Simulation summary

rock-salt hafnium mononitride, dilute Nb dopant; DFT-r2SCAN; heat of solution of Nb: 0.06 eV; heat of solution of Nb at saturation: 0.33 eV; change of volume by one atom of Nb: -1.2 Å³